Computed values

Calculations on rhombohedral Zn6Ga12Sn (R-3m, rhombohedral) with r2SCAN yield a ρλ along the worst axis of 12.4 ×10⁻¹⁶ Ω m².
Calculations on triclinic MgNi2Pd8 (P-1, triclinic) with r2SCAN yield a ρλ along the worst axis of 15.0 ×10⁻¹⁶ Ω m² and a transport spin polarization of 50 %.
Calculations on tetragonal HfAg4Zn5 (P4/mmm, tetragonal) with r2SCAN yield a ρλ along the worst axis of 16.4 ×10⁻¹⁶ Ω m².
With r2SCAN, we obtain for orthorhombic NiPt2Cu5 (Pbam, orthorhombic) a ρλ along the worst axis of 11.5 ×10⁻¹⁶ Ω m² and a transport spin polarization of 46 %.
Calculations on Pa2ScB6C3 (P6/mmm) with r2SCAN yield a ρλ along the worst axis of 17.2 ×10⁻¹⁶ Ω m² and a transport spin polarization of 0.0 %.
Calculations on Pd5SbTe (P4/mmm) with r2SCAN yield a ρλ along the worst axis of 13.1 ×10⁻¹⁶ Ω m².
Calculations on tetragonal Sr2Cu4AgSb3 (P-4m2, tetragonal) with r2SCAN yield a ρλ along the worst axis of 52.9 ×10⁻¹⁶ Ω m².
Calculations on CrB-type HfAl (Cmcm) with r2SCAN yield a ρλ along the worst axis of 21.1 ×10⁻¹⁶ Ω m².
With r2SCAN, we obtain for Ba2Pd4As3P (P-4m2) a ρλ along the worst axis of 116 ×10⁻¹⁶ Ω m².
Calculations on orthorhombic NpSn2S4 (Cmmm, orthorhombic) with r2SCAN+rVV10 yield a ρλ along the worst axis of 752 ×10⁻¹⁶ Ω m².
Calculations on Zr2TcTl (P4/mmm) with r2SCAN yield a ρλ along the worst axis of 28.2 ×10⁻¹⁶ Ω m².
With r2SCAN, we obtain for tetragonal VCu5Zn4 (P4/mmm, tetragonal) a ρλ along the worst axis of 30.6 ×10⁻¹⁶ Ω m².
Calculations on rhombohedral Ti3Nb3Ge2 (R32, rhombohedral) with r2SCAN yield a ρλ along the worst axis of 11.9 ×10⁻¹⁶ Ω m² and a transport spin polarization of 12 %.
With r2SCAN, we obtain for hexagonal La7Ni3 (P6_3mc, hexagonal) a ρλ along the worst axis of 36.8 ×10⁻¹⁶ Ω m².
With r2SCAN, we obtain for tetragonal LaZn2Al6 (P4/mmm, tetragonal) a ρλ along the worst axis of 18.4 ×10⁻¹⁶ Ω m².
With r2SCAN, we obtain for monoclinic CaAu2Ga5 (C2/m, monoclinic) a ρλ along the worst axis of 16.2 ×10⁻¹⁶ Ω m².